{"formula": "CuSbSrTe3", "sg": "P2_1/m", "xc": "r²SCAN+rVV10", "elastic tensor component C46 [GPa]": 1.4}
{"formula": "Cu2Zn0.25Mg0.75SiSe4", "sg": "Pmn2_1", "case": "disordered solid solution", "xc": "hybrid DFT (HSE06)", "calculated energy gap including spin-orbit interaction [eV]": 1.96, "calculated band-gap bowing [eV]": 0.10}
{"formula": "CFe6Ga2", "sg": "P4/mmm", "xc": "PBEsol+SOC", "net magnetization [Bohr magnetons per atom]": 1.15}
{"formula": "LiO(10-12) (P6_3/mmc)/AgLaOS(001) (P4/nmm) heterojunction", "xc": "r²SCAN+rVV10 with HSE06 band edges", "hole barrier from the film into the substrate [eV]": -1.29, "electron barrier from the substrate into the film [eV]": 0.68}
{"formula": "HRb2SbZn", "sg": "P2_1/m", "case": "121Sb Mössbauer parameters", "xc": "r²SCAN+rVV10", "isomeric shift of Sb referred to InSb [mm/s]": 1.06, "quadrupole coupling eQV_zz at the Sb site [mm/s]": -5.10, "antimony electric field gradient (Vzz) [×10²¹ V/m²]": 11.6, "asymmetry parameter η of the Sb EFG tensor": 0.35}
{"formula": "Ga7Te10", "sg": "R32", "xc": "hybrid DFT (HSE06)", "calculated maximum bandgap in the neighbourhood of the Fermi energy [eV]": 1.623, "calculated HOMO-LUMO energy gap ΔEHL [eV]": 1.623}
{"formula": "Ti4Pt4GeSi3", "sg": "I-42m", "xc": "DFT (r2SCAN)", "remark": "without LO-TO splitting", "highest optical phonon frequency at Γ [1/cm]": 370}
{"formula": "CuGaPd14", "sg": "Amm2", "xc": "DFT (r2SCAN)", "formation energy from the elements [eV atom⁻¹]": -0.12}
{"formula": "amorphous Nb2O5", "case": "silver substitutional on niobium (Ag_Nb), mean across sites", "xc": "hybrid DFT (HSE06)", "remark": "this method failed its lab check; a learned potential made the glass; only 1 of 6 sites gave a value", "effective correlation energy U for charge state -1 [eV]": 0.74}
{"formula": "F6GaTi", "sg": "P-1", "xc": "r²SCAN+U", "effective density of states in the valence band at 300 K [cm^-3]": 1.9e+21}
{"formula": "Ge3Ni5", "sg": "C2/c", "xc": "DFT (r2SCAN)", "elastic tensor component C55 [GPa]": 68.0, "elastic tensor component C66 [GPa]": 68.0, "elastic tensor component C15 [GPa]": -3.7, "elastic tensor component C35 [GPa]": 14.7}
{"formula": "Sc5HfN6", "sg": "C2/m", "xc": "DFT (r2SCAN)", "ε′(633 nm)": 3.6, "ε″(633 nm)": 0.27}
{"formula": "CuCdGaTe3", "sg": "Cm", "case": "(31-2) surface", "xc": "DFT (r2SCAN)", "surface energy per unit area [J/m²]": 0.37}
{"formula": "LaCuS2", "sg": "P21/c", "case": "holes", "xc": "r²SCAN + SOC", "Seebeck coefficient α for a doping density of 1e+18/cm³ at 900 K [μV/K]": 667, "Seebeck coefficient α for a doping density of 1e+19/cm³ at 900 K [μV/K]": 470, "Seebeck coefficient α for a doping density of 1e+20/cm³ at 900 K [μV/K]": 281, "Seebeck coefficient α for a doping density of 1e+21/cm³ at 900 K [μV/K]": 134}
{"formula": "CdCl6RbTi", "sg": "Cc", "xc": "r²SCAN+U+rVV10", "TCW [K]": -0.74}
{"formula": "chalcopyrite lithium gallium telluride", "sg": "I-42d", "case": "hole transport", "xc": "HSE06 + SOC", "maximum power factor divided by relaxation time at 300 K [×10¹⁰ W/(m K² s)]": 6.0, "maximum power factor divided by relaxation time at 600 K [×10¹⁰ W/(m K² s)]": 20, "maximum power factor divided by relaxation time at 900 K [×10¹⁰ W/(m K² s)]": 35}
{"formula": "N4Nb3Zr3", "sg": "R32", "case": "lattice fixed to that of Zr3Mo3N4", "xc": "SG4", "DOS near EF (about ±0.2 eV) [states/eV per atom]": 0.500}
{"formula": "ScNbO4", "sg": "C2/m", "xc": "DFT (r2SCAN)", "elastic tensor component C46 [GPa]": 0.2}
{"formula": "NiRhTaZn", "sg": "F-43m", "xc": "DFT (r2SCAN)", "imaginary part of the interband dielectric function at 3 eV": 19, "imaginary part of the interband dielectric function at 5 eV": 9.8}
{"formula": "Al2IrMn2Ni2Pt", "sg": "P-4m2", "xc": "DFT (r2SCAN)", "saturation magnetisation μ_0M_s [T]": 1.07, "spin polarization at EF [%]": -27}
{"formula": "Cu2Pd2Pt3", "sg": "C2/m", "xc": "DFT (r2SCAN)", "colour parameter L*": 87, "CIELAB a*": 1, "CIE 1976 b* coordinate": 4, "CIELAB chroma C*": 4}
{"formula": "CdIn6Y3Zn2", "sg": "C2/m", "xc": "DFT (PBEsol)", "frequency of the lowest Γ-point optical mode (negative values denote imaginary frequencies) [1/cm]": 44.23}
{"formula": "amorphous La2O3", "case": "phosphorus substitutional on oxygen (P_O)", "xc": "hybrid DFT (HSE06)", "remark": "this method missed its lab check; a learned potential made the glass; only 2 of 4 sites gave a value; often inside a band", "SD of vertical charge transition level from E_VBM across defect sites (q: +1 → 0) [eV]": 0.08}
{"formula": "U2O3Cl4", "sg": "C2/m", "xc": "r²SCAN+rVV10 shifted to the HSE06 gap", "refractive index at 589 nm at 41° to the c axis": 1.93, "refractive index at 589 nm for light polarized along b": 1.99, "RI at 589 nm (vibration direction 11° from a)": 2.08}